InSe (R3m); PBE+D3; unit cell volume (hexagonal axes): 367.9 Å³; number of atoms in the cell: 12
Na₃Ba₃BiP₂ (P-6); PBEsol; unit cell volume: 272.5 Å³; number of atoms in the cell: 9
In₄YGaAl₆N₁₂ (P1); PET-MAD-S 1.6+D3(BJ) (machine-learned potential); unit cell volume (Z = 1): 300.0 Å³
Sr3Sb2O8 (R-3m); r²SCAN; unit cell volume (hexagonal axes): 615.0 Å³; number of formula units Z: 3
RbF (F-43m); r²SCAN; unit cell volume (8 atoms): 236.6 Å³
ZnHfF₆ (P4₂/m); r²SCAN; unit cell volume (Z = 2): 177.4 Å³; volume per atom: 11.09 Å³
WTaNb₂C₂ (P3m1); r²SCAN; unit cell volume: 81.51 Å³; number of atoms in the cell: 6
AgAl₂Cl₇ (Cc); r2SCAN+rVV10; unit cell volume: 1046 Å³; number of atoms in the cell: 40
Cu (Fm-3m); PBE; unit cell volume: 48.08 Å³; number of atoms in the cell: 4; volume per atom: 12.02 Å³
AsSeI (P2₁/c); r2SCAN0; unit cell volume (Z = 4): 404.0 Å³; volume per atom: 33.67 Å³
BiInO3 (Pna21); MACE-MPA-0 (machine-learned potential); unit cell volume (Z = 4): 291.7 Å³
SnSi11 (C2); PBE; unit cell volume: 517.4 Å³; number of atoms in the cell: 24
ZrMn₆Fe₂Sn₄ (P6/mmm); r²SCAN; unit cell volume (13 atoms): 228.8 Å³; volume per atom: 17.60 Å³
FeB-type HfSi (Pnma); LDA; unit cell volume (Z = 4): 130.6 Å³
Lu₂PbCl₂ (R-3m); BEEF-vdW; unit cell volume (hexagonal axes, Z = 3): 447.5 Å³
B1 PuSb; HSE06; unit cell volume: 254.6 Å³; number of atoms in the cell: 8
HfZrCl8 (P2); LDA; unit cell volume: 244.6 Å³; number of formula units Z: 1
Ca₂Ir₂In (C2/c); r²SCAN; unit cell volume (20 atoms): 448.2 Å³
BiUO (P4/nmm); r²SCAN; unit cell volume: 128.9 Å³; number of formula units Z: 2; volume per atom: 21.49 Å³
Ag₃HfF₇ (Cm); PBEsol; unit cell volume: 315.0 Å³; number of atoms in the cell: 22
LiZnGe (P6₃mc); PBEsol; unit cell volume (6 atoms): 94.89 Å³; volume per atom: 15.82 Å³
Cu₄PdSn (C2); MACE-MPA-0 (machine-learned potential); unit cell volume: 169.6 Å³; number of formula units Z: 2; volume per atom: 14.14 Å³
KScS₂ (P-3m1); SCAN; unit cell volume: 92.33 Å³; number of atoms in the cell: 4
brunogeierite (GeFe₂O₄); PBEsol; unit cell volume: 580.6 Å³; number of atoms in the cell: 56